DFT results

At the vdW-DF-cx level, 1T-germanium disulphide (P-3m1) shows a ρ of 3.88 g/cc and a ΔE vs. competing phases of 60 meV atom⁻¹. Measurements on GeS2 (orthorhombic, Fdd2) find a density of 3.01 g/cm³. At the r²SCAN+D3(BJ) level, C5H3Br2N (Fmm2) shows a ρ of 2.485 g/cc, an average nearest-neighbour interatomic distance of 1.297 Å, a cell parameter a of 6.557 Å, a cell parameter along the b axis of 15.89 Å, a c of 6.076 Å and a mean radius of the first coordination shell around the bromine site of 1.910 Å. According to DFT-r2SCAN, Fe$_{2}$Mn (Fd-3m) has a ρ of 7.10 g/cc, a ΔE vs. competing phases of 132 meV atom⁻¹, a cohesive energy per atom of 4.05 eV per atom and a DOS(E$_{F}$) of 0.76 per eV per atom. According to a learned potential, a-Al$_{18.2}$Si$_{18.2}$O$_{63.6}$ has a mass density of 2.465 g/cc, an atom density of 73.510 atoms/nm³ and a mean cation coordination number of 4.150. According to DFT-r2SCAN, Ti$_{5}$SiSb$_{3}$ (Pnma) has a ρ of 6.24 g/cc, a ΔE vs. competing phases of 46 meV atom⁻¹, a cohesive energy per atom of 4.58 eV per atom and a DOS(E$_{F}$) of 0.69 per eV per atom. At the DFT-r2SCAN level, In$_{6}$Hg$_{3}$AuAg$_{18}$ (C2/m) shows a ρ of 10.79 g/cc, a ΔE vs. competing phases of 37 meV atom⁻¹, a cohesive energy per atom of 2.56 eV per atom and a DOS(E$_{F}$) of 0.30 per eV per atom. According to r²SCAN+rVV10, a-SiAsTeS (atomic ratio Si:As:Te:S = 6:27:49:18) (remark: a learned potential made the glass) has a mass density of 4.761 g/cc, a Young's modulus of 19.146 GPa, a mean coordination number of 2.460, a bond length averaged over all bonds of 2.546 Å and a formation energy of -0.031 eV per atom. At the r²SCAN+U level, Cu$_{6}$K$_{4}$O$_{5}$ (P-62c) shows a ρ of 4.03 g/cc and a ΔE vs. competing phases of 15 meV atom⁻¹. At the DFT-r2SCAN level, InScLi$_{2}$O$_{4}$ (I-4m2) shows a ρ of 4.69 g/cc, a ΔE vs. competing phases of 21 meV atom⁻¹ and a cohesive energy per atom of 5.20 eV per atom. According to r²SCAN+rVV10, amorphous Sn42Si24Zr20In14 oxide (remark: a learned potential made the glass) has a mass density of 5.425 g/cc, a Young's modulus of 102.671 GPa, a mean cation coordination number of 5.495, a bond length averaged over all bonds of 2.016 Å and a formation energy of -2.399 eV per atom. At the DFT-r2SCAN level, Pd2SbAs2P (Pca21) shows a ρ of 7.43 g/cc, a ΔE vs. competing phases of 77 meV atom⁻¹, a cohesive energy per atom of 3.62 eV per atom and a DOS(E$_{F}$) of 0.20 per eV per atom. At the DFT-r2SCAN level, PdRh$_{4}$La$_{2}$Ge$_{3}$ (P-4m2) shows a ρ of 9.03 g/cc. At the DFT-r2SCAN level, AuCdTi$_{2}$ (P2$_{1}$/m) (superlattice period 4 + 4) shows a ρ of 9.504 g/cc, an average nearest-neighbour interatomic distance of 2.776 Å, a cell parameter a of 6.375 Å, a cell parameter along the b axis of 3.265 Å, a c of 13.60 Å and a conventional unit cell angle β of 90.13 degrees. At the DFT-r2SCAN level, dicalcium ruthenate (Cmce) shows a ρ of 4.68 g/cc. According to DFT-r2SCAN, In$_{3}$PdIrTi$_{3}$ (P-6) has a ρ of 9.11 g/cc. At the DFT-r2SCAN level, NbZr$_{3}$N$_{4}$ (R-3m) shows a ρ of 7.50 g/cc, a ΔE vs. competing phases of 66 meV atom⁻¹ and a DOS(E$_{F}$) of 0.35 per eV per atom.